| crystal | symmetry | functional | result |
|---|---|---|---|
| Sc2Ni2Sn | Immm, No. 71 | PET-OMat-S (machine-learned potential) | cell volume 173.9 Å³; number of formula units Z 2; volume per atom 17.39 Å³ |
| Cu2AlGaO4 | P-3m1 | rSCAN | conventional cell volume (8 atoms) 83.94 Å³; volume per atom 10.49 Å³ |